First-principles data

With r²SCAN, we obtain for Ga5 Re1 in Cmce a shortest Ga–Ga bond length of 2.38 angstrom and a d$_{NN}$(Re–Ga) of 2.48 angstrom.

Calculations on Cu1 La2 Rh1 Zn4 in Amm2 with r²SCAN yield a d$_{NN}$(Cu–Zn) of 2.54 angstrom, a d$_{NN}$(La–Rh) of 2.63 angstrom, a d$_{NN}$(Rh–Zn) of 2.63 angstrom and a d$_{NN}$(La–Cu) of 2.80 angstrom.

With r2SCAN+rVV10, we obtain for As1 Br6 Cs2 K1 in Fm-3m a d$_{NN}$(As–Br) of 2.63 angstrom, a d$_{NN}$(K–Br) of 3.05 angstrom and a d$_{NN}$(Cs–Br) of 4.03 angstrom.

Calculations on hcp hafnium metal in P6$_{3}$/mmc with r²SCAN yield a shortest Hf–Hf bond length of 3.13 angstrom.

Calculations on Ba2AgGa in P4/mmm with r²SCAN yield a d$_{NN}$(Ba–Ag) of 3.53 angstrom and a d$_{NN}$(Ba–Ga) of 3.53 angstrom.

Calculations on Ga6 La1 Y1 in P4/mmm with r²SCAN yield a shortest Ga–Ga bond length of 3.02 angstrom, a d$_{NN}$(Y–Ga) of 3.02 angstrom and a d$_{NN}$(La–Ga) of 3.08 angstrom.

With r2SCAN+rVV10, we obtain for C5H5Br2N3 in Pbcn a d$_{NN}$(H–N) of 1.01 angstrom, a d$_{NN}$(C–H) of 1.08 angstrom, a d$_{NN}$(C–N) of 1.34 angstrom, a shortest C–C bond length of 1.38 angstrom and a d$_{NN}$(C–Br) of 1.90 angstrom.

With r2SCAN+rVV10, we obtain for C$_{12}$H$_{22}$CdN$_{4}$O$_{14}$ in P-1 a d$_{NN}$(H–O) of 0.97 angstrom, a d$_{NN}$(N–H) of 1.04 angstrom, a d$_{NN}$(H–C) of 1.09 angstrom, a d$_{NN}$(C–O) of 1.23 angstrom, a d$_{NN}$(N–C) of 1.33 angstrom and a d$_{NN}$(Cd–O) of 2.29 angstrom.

With r2SCAN+U, we obtain for As6 Fe7 O24 in P-1 a d$_{NN}$(As–O) of 1.64 angstrom and a d$_{NN}$(Fe–O) of 1.87 angstrom.

Calculations on As1 C2 Nb4 Sn1 in P-6m2 with r²SCAN yield a d$_{NN}$(Nb–C) of 2.20 angstrom, a d$_{NN}$(Nb–As) of 2.66 angstrom and a d$_{NN}$(Nb–Sn) of 2.99 angstrom.

With r²SCAN, we obtain for Ru3 W1 in Pmmn a shortest Ru–Ru bond length of 2.68 angstrom and a d$_{NN}$(W–Ru) of 2.68 angstrom.

With r²SCAN, we obtain for Mn2RhSi in I-4m2 a shortest Mn–Mn bond length of 2.62 angstrom, a d$_{NN}$(Mn–Rh) of 2.62 angstrom and a d$_{NN}$(Mn–Si) of 2.62 angstrom.